Simulation summary

We ran r2SCAN+rVV10 on amorphous Te42Se29Ge16S13 (remark: a learned potential made the glass; its conductivities tend to be high) and found that its glass-limit thermal conductivity at room temperature from Cahill's formula is 0.25 W m-1 K-1, its Cahill-Pohl minimum thermal conductivity at high temperature is 0.25 W m-1 K-1, its longitudinal elastic wave speed is 2.22 km s⁻¹ and its shear-wave velocity V_S is 1.22 km s⁻¹.

We ran r2SCAN+rVV10 on amorphous B0.46C0.15N0.1H0.29 (2.484 g/cc) (remark: a learned potential made the glass; the glass is under strong stress) and found that its glass-limit thermal conductivity at room temperature from Cahill's formula is 2.0 W m-1 K-1, its Cahill-Pohl minimum thermal conductivity at high temperature is 4.9 W m-1 K-1, its longitudinal elastic wave speed is 13.1 km s⁻¹ and its shear-wave velocity V_S is 7.54 km s⁻¹.

When amorphous Hf0.93Al0.07O0.79N0.79 is calculated with r2SCAN+rVV10 (remark: a learned potential made the glass), the glass-limit thermal conductivity at room temperature from Cahill's formula is 0.92 W m-1 K-1, the Cahill-Pohl minimum thermal conductivity at high temperature is 1.0 W m-1 K-1, the longitudinal elastic wave speed is 4.85 km s⁻¹ and the shear-wave velocity V_S is 2.55 km s⁻¹.

When amorphous Se73Si15Ge12 is calculated with r2SCAN+rVV10 (remark: a learned potential made the glass; its conductivities tend to be high), the glass-limit thermal conductivity at room temperature from Cahill's formula is 0.26 W m-1 K-1, the Cahill-Pohl minimum thermal conductivity at high temperature is 0.26 W m-1 K-1, the longitudinal elastic wave speed is 2.20 km s⁻¹ and the shear-wave velocity V_S is 1.18 km s⁻¹.

We ran r2SCAN+rVV10 on amorphous Ge25Se48Te27 (remark: a learned potential made the glass; its conductivities tend to be high) and found that its glass-limit thermal conductivity at room temperature from Cahill's formula is 0.23 W m-1 K-1, its Cahill-Pohl minimum thermal conductivity at high temperature is 0.23 W m-1 K-1, its longitudinal elastic wave speed is 2.06 km s⁻¹ and its shear-wave velocity V_S is 1.13 km s⁻¹.

When amorphous HfO2-ZrO2-SiO2 (29 mol% ZrO2 and 16 mol% SiO2, balance HfO2) is calculated with r2SCAN+rVV10 (remark: a learned potential made the glass), the glass-limit thermal conductivity at room temperature from Cahill's formula is 0.97 W m-1 K-1, the Cahill-Pohl minimum thermal conductivity at high temperature is 1.1 W m-1 K-1, the longitudinal elastic wave speed is 5.06 km s⁻¹ and the shear-wave velocity V_S is 2.70 km s⁻¹.

We ran r2SCAN+rVV10 on amorphous Ta2O5-Nb2O5-TiO2-Ga2O3 (molar ratio 26.4:24:40:9.6) (remark: a learned potential made the glass) and found that its glass-limit thermal conductivity at room temperature from Cahill's formula is 0.84 W m-1 K-1, its Cahill-Pohl minimum thermal conductivity at high temperature is 0.92 W m-1 K-1, its longitudinal elastic wave speed is 4.59 km s⁻¹ and its shear-wave velocity V_S is 2.46 km s⁻¹.

We ran r2SCAN+rVV10 on amorphous ZnO-Ga2O3-SiO2 (molar ratio 65.9:13.6:20.5) (remark: a learned potential made the glass) and found that its glass-limit thermal conductivity at room temperature from Cahill's formula is 0.96 W m-1 K-1, its Cahill-Pohl minimum thermal conductivity at high temperature is 1.1 W m-1 K-1, its longitudinal elastic wave speed is 5.16 km s⁻¹ and its shear-wave velocity V_S is 2.60 km s⁻¹.

When amorphous Si0.53N0.3H0.17 (2.178 g/cc) is calculated with r2SCAN+rVV10 (remark: a learned potential made the glass), the glass-limit thermal conductivity at room temperature from Cahill's formula is 1.2 W m-1 K-1, the Cahill-Pohl minimum thermal conductivity at high temperature is 1.5 W m-1 K-1, the longitudinal elastic wave speed is 7.56 km s⁻¹ and the shear-wave velocity V_S is 4.50 km s⁻¹.

When amorphous ZrO2-SiO2 (41 mol% SiO2, balance ZrO2) is calculated with r2SCAN+rVV10 (remark: a learned potential made the glass), the glass-limit thermal conductivity at room temperature from Cahill's formula is 1.0 W m-1 K-1, the Cahill-Pohl minimum thermal conductivity at high temperature is 1.2 W m-1 K-1, the longitudinal elastic wave speed is 5.50 km s⁻¹ and the shear-wave velocity V_S is 3.08 km s⁻¹.

We ran r2SCAN+rVV10 on amorphous SnO2-Ga2O3-ZnO (molar ratio 68.3:19.8:12) (remark: a learned potential made the glass) and found that its glass-limit thermal conductivity at room temperature from Cahill's formula is 1.0 W m-1 K-1, its Cahill-Pohl minimum thermal conductivity at high temperature is 1.2 W m-1 K-1, its longitudinal elastic wave speed is 5.48 km s⁻¹ and its shear-wave velocity V_S is 2.86 km s⁻¹.

When amorphous Si50Al32Hf18 oxynitride with 50% N is calculated with r2SCAN+rVV10 (remark: a learned potential made the glass), the glass-limit thermal conductivity at room temperature from Cahill's formula is 1.2 W m-1 K-1, the Cahill-Pohl minimum thermal conductivity at high temperature is 1.5 W m-1 K-1, the longitudinal elastic wave speed is 6.86 km s⁻¹ and the shear-wave velocity V_S is 3.80 km s⁻¹.

When amorphous Te39Ge28Sb27Se6 is calculated with r2SCAN+rVV10 (remark: a learned potential made the glass; its conductivities tend to be high), the glass-limit thermal conductivity at room temperature from Cahill's formula is 0.29 W m-1 K-1, the Cahill-Pohl minimum thermal conductivity at high temperature is 0.29 W m-1 K-1, the longitudinal elastic wave speed is 2.49 km s⁻¹ and the shear-wave velocity V_S is 1.36 km s⁻¹.

We ran r2SCAN+rVV10 on amorphous ZrO2-doped SiO2 (20 mol% ZrO2) (remark: a learned potential made the glass; the cells have voids) and found that its glass-limit thermal conductivity at room temperature from Cahill's formula is 0.91 W m-1 K-1, its Cahill-Pohl minimum thermal conductivity at high temperature is 1.0 W m-1 K-1, its longitudinal elastic wave speed is 5.12 km s⁻¹ and its shear-wave velocity V_S is 2.97 km s⁻¹.

When amorphous Hf44Y31Al25 oxide is calculated with r2SCAN+rVV10 (remark: a learned potential made the glass), the glass-limit thermal conductivity at room temperature from Cahill's formula is 0.98 W m-1 K-1, the Cahill-Pohl minimum thermal conductivity at high temperature is 1.1 W m-1 K-1, the longitudinal elastic wave speed is 5.29 km s⁻¹ and the shear-wave velocity V_S is 2.74 km s⁻¹.

We ran r2SCAN+rVV10 on amorphous Ta64Zr26Al10 oxide (remark: a learned potential made the glass) and found that its glass-limit thermal conductivity at room temperature from Cahill's formula is 0.85 W m-1 K-1, its Cahill-Pohl minimum thermal conductivity at high temperature is 0.93 W m-1 K-1, its longitudinal elastic wave speed is 4.49 km s⁻¹ and its shear-wave velocity V_S is 2.43 km s⁻¹.